First-principles data

r2SCAN+rVV10 run on PdBa₂Br₆ (P2₁/c, no. 14) finished: unit-cell volume (18 atoms) = 577.3 Å³
DFT-r2SCAN run on AuPt₃ (P3̄m1, no. 164) finished: unit-cell volume (Z = 6) = 379.7 Å³
DFT-PBE run on Hf₃Ge₃N₈ (R3, no. 146) finished: unit-cell volume (hexagonal axes, 42 atoms) = 574.4 Å³
DFT-r2SCAN run on Pd₅Ba₂Ge₄ (Cmce, no. 64) finished: unit-cell volume = 930.2 Å³, number of formula units Z = 4, volume per atom = 21.14 Å³
r2SCAN+rVV10 run on NaF·3H₂O (Imm2, no. 44) finished: unit-cell volume = 176.2 Å³, number of formula units Z = 2
DFT-PBEsol run on Nb₃Ta (Fm3̄m, no. 225) finished: unit-cell volume = 280.4 Å³, number of formula units Z = 4, volume per atom = 17.53 Å³
DFT (LDA) run on ordered MoS₁.₅Se₀.₅ (C2/m, no. 12) finished: unit-cell volume = 423.8 Å³, number of atoms in the cell = 24
DFT-HSE06 run on Ga₂Rh₃Mn (P2/m, no. 10) finished: unit-cell volume = 82.36 Å³, number of atoms in the cell = 6, volume per atom = 13.73 Å³
DFT-r2SCAN run on LaPo (Fm-3m) finished: unit-cell volume = 293.6 Å³, number of formula units Z = 4, volume per atom = 36.70 Å³
MACE-MPA-0 (machine-learned potential) run on L10 MnGa (P4/mmm) finished: unit-cell volume = 27.62 Å³, number of atoms in the cell = 2
DFT-PBE run on NiVF (R3m, no. 160) finished: unit-cell volume (hexagonal axes) = 105.0 Å³, number of formula units Z = 3, volume per atom = 11.67 Å³
DFT-PBEsol run on Pb₂GaFe₃ (P6/mmm, no. 191) finished: unit-cell volume (Z = 1) = 104.9 Å³, volume per atom = 17.48 Å³
r2SCANh run on W₂LuLiO₈ (P2/c, no. 13) finished: unit-cell volume = 270.0 Å³, number of formula units Z = 2
r2SCAN+rVV10 run on SnNi₂Sc₂Te (P4̄m2, no. 115) finished: unit-cell volume = 111.8 Å³, number of formula units Z = 1, volume per atom = 18.63 Å³
r2SCAN+SOC run on HgW₈ (I4/mmm, no. 139) finished: unit-cell volume = 294.6 Å³, number of formula units Z = 2
SevenNet-0 (machine-learned potential) run on RuCoSi4 (P4/mmm) finished: unit-cell volume = 83.61 Å³, number of atoms in the cell = 6